Formula & Space group & Method & Superconducting Tc within the isotropic approximation to Eliashberg theory [K] \\
\hline
Li2Ca & Fd-3m & isotropic Eliashberg theory in PBEsol & 0.0 \\
SnNb6Sb & No. 200 & isotropic Eliashberg theory in r²SCAN & 20.2 \\
Li2IrAl & F-43m & isotropic Eliashberg theory in PBEsol & 0.0 \\
Sr4Ra & No. 87 & isotropic Eliashberg theory in PBEsol & 0.0 \\
Mo4SiP & P4/mcc & isotropic Eliashberg theory in PBEsol & 3.8 \\
PtCuBe & Cmcm & isotropic Eliashberg theory in r²SCAN & 0.0 \\
IrRh2H & No. 164 & isotropic Eliashberg theory in PBEsol & 0.6 \\
In2Li & No. 216 & isotropic Eliashberg theory in PBEsol & 1.0 \\